First-principles data

[DFT-PBEsol] RuPd₃Ir₂Si₃ (Amm2): volume of the conventional unit cell (18 atoms) = 249.7 Å³
[SevenNet-l3i5 (machine-learned potential)] Ga5N3O3 (Pmm2): unit cell volume = 141.4 Å³, number of formula units Z = 1, volume per atom = 12.86 Å³
[DFT-r2SCAN] YPtCuGe₂ (I-4m2): volume of the conventional unit cell (Z = 2) = 175.4 Å³
[r2SCAN+D3(BJ)] Rb₂CdF₂Br₂ (I4/mmm): cell volume V (14 atoms) = 348.6 Å³